Simulation summary

Compound & Symmetry & System & Theory & Result \\
\hline
Ti2GeO6 & C2/c, #15 & Fe replacing Ge, 1 out of 4 & PBEsol & net spin magnetization integrated over the cell 4 μB; largest on-site spin moment 2.754 μB \\
Sc4Au3In & R-3m & -2% biaxial strain in the (10-10) plane & r2SCAN & relative change in the (10-10) interplanar spacing 2.210 % \\
Ba3SrO3 & Pmmn, #59 & - & r2SCAN & magnetization M 0.0 μB per atom \\
ordered Cu3Ge0.25Si0.75 & P4/mmm, #123 & - & r2SCAN & per-atom electron population of the occupied Si(3p) states 3.4; mean energy of the filled silicon 3p states measured from the Fermi level -4.50 eV \\
CaMn4O8 & R-3m, #166 & - & r2SCAN+U & volume 13 Å³ per atom \\
Ca2Ta2O7 & Cmcm, #63 & - & r2SCAN & effective mass of electrons 0.76 m_0 \\
HfZrMnRh & P4mm, #99 & - & r2SCAN & principal EFG component V_zz at the Rh site -5.74 ×10²¹ V/m²; Rh quadrupolar asymmetry parameter η_Q 0.00 \\
hexagonal CuAlO2 (11-20)/Ta2O5 (100) interface & - & - & r2SCAN+rVV10 with HSE06 band edges & hole barrier from the film into the substrate 2.80 eV; electron barrier from the substrate into the film 1.61 eV \\
HfTa2Nb3N6 & P-6m2 & neutral Hf-on-Ta antisite, 48-atom cell & HSEsol & average DOS within approximately ±0.4 eV of the Fermi level 0.156 states/eV per atom \\
Na4Np3TaN8 & R-3m, #166 & - & r2SCAN & mean Bader atomic volume of sodium 8.7 Å3; mean Bader atomic volume of neptunium 16.2 Å3; mean Bader atomic volume of tantalum 10.8 Å3; mean Bader atomic volume of nitrogen 16.2 Å3 \\
TiVGe & P-62m, #189 & lattice fixed to that of TiCoGe & TM & average DOS within approximately ±0.2 eV of the Fermi level 1.032 states/eV per atom \\
AgTe & C2/m & - & r2SCAN+rVV10 & unscreened intraband plasma energy 5.37 eV; smallest eigenvalue of the unscreened plasma frequency tensor 1.86 eV; energy of the lowest-lying plasmon 11.46 eV; solar absorptance α_s (opaque) 51 %; energy width ΔE of the hyperbolic window 1.84 eV \\
TiO(SO4) & Pnma, #62 & electron transport & r2SCAN + SOC & S (900 K, doping 1e+18 cm⁻³) -759 μV/K; S (900 K, doping 1e+19 cm⁻³) -560 μV/K; S (900 K, doping 1e+20 cm⁻³) -361 μV/K; S (900 K, doping 1e+21 cm⁻³) -161 μV/K \\
LaTiSb2 & P4/nmm, #129 & - & r2SCAN+rVV10 & G 43.8 GPa; Young's modulus of elasticity 110 GPa; Poisson's coefficient ν 0.25; mass per unit volume 6.72 g/cm3; bulk modulus B 73.2 GPa; universal anisotropy index A^U 0.43 \\
BaV6O11 & Cmcm, #63 & - & r2SCAN+U and HSE06 & electronic contribution to the dielectric constant 6.57; ε_ion 14.4; index of refraction (n) 2.56; birefringence magnitude 0.345; below-gap reflectance 0.192; electronic polarizability 30.4 Å³ per formula unit \\
TlY(AsO4)2 & I-4m2 & - & r2SCAN & hole effective mass in the ab plane 3.2 m_0; m_h* (∥ c) 5.6 m_0 \\